According to LAK, tetragonal Ca13Cd4O17 in P4/mmm has a volume of the conventional unit cell (Z = 1) of 498.1 Å³.

At the r2SCAN level, orthorhombic U2As in Pnma shows a unit cell volume (12 atoms) of 253.7 Å³ and a volume per atom of 21.14 Å³.

At the r2SCAN+rVV10 level, monoclinic CaTi2O5 in C2 shows a volume of the unit cell (48 atoms) of 564.5 Å³.

At the r2SCAN+rVV10 level, monoclinic AcAgMgTe3 in P2_1/m shows a unit cell volume of 360.7 Å³ and a number of atoms in the cell of 12.

According to PBE, orthorhombic BaLaScO4 in Aem2 has a conventional cell volume of 441.3 Å³, a number of atoms in the cell of 28 and a volume per atom of 15.76 Å³.

According to r2SCAN+U, monoclinic nickel(II) metavanadate in C2/m has a volume of the conventional unit cell of 198.5 Å³ and a number of formula units Z of 2.

At the r2SCAN level, monoclinic HfGeSi2O8 in C2/m shows a volume of the unit cell of 222.9 Å³ and a number of formula units Z of 2.

According to PBEsol, PbTe in Pm-3m has a unit cell volume of 59.92 Å³ and a number of atoms in the cell of 2.

According to vdW-DF2, α-potassium hydrogen fluoride has a unit cell volume (16 atoms) of 222.9 Å³ and a volume per atom of 13.93 Å³.

According to PBEsol, rhombohedral Pb2SeTe in R-3m has a unit-cell volume (hexagonal axes) of 369.6 Å³, a number of atoms in the cell of 12 and a volume per atom of 30.80 Å³.

At the optB88-vdW level, orthorhombic bismuth zinc oxyborate in Pba2 shows a cell volume of 592.3 Å³, a number of atoms in the cell of 48 and a volume per atom of 12.34 Å³.

According to PBEsol, tetragonal SmLa2O4Br in P4/mmm has a unit-cell volume (8 atoms) of 149.4 Å³.

According to SevenNet-l3i5 (machine-learned potential), cubic VCo2Al in Fm-3m has a cell volume (Z = 4) of 190.7 Å³ and a volume per atom of 11.92 Å³.

According to PBEsol, monoclinic Ca6La3Al2GaN3 in C2/m has a volume of the unit cell (Z = 2) of 702.9 Å³ and a volume per atom of 23.43 Å³.

According to r2SCAN, MgSc2TiN4 in P4/mmm has a unit-cell volume of 85.04 Å³, a number of atoms in the cell of 8 and a volume per atom of 10.63 Å³.

At the LDA level, cubic elemental selenium in Pm-3m shows a unit cell volume (1 atom) of 21.35 Å³.